Computed values

| Compound | Method | Remark | Density [g/cm3] |
|---|---|---|---|
| amorphous Zr14.8Ti9La8.3Sr4O64 | r2SCAN+rVV10 | a learned potential made the glass | 5.14 |